Calculated properties

Task: estimate the WC result for layered antiperovskite Li7O2Br3 (I4/mmm).
Answer: volume of the conventional unit cell (24 atoms) 335.0 Å³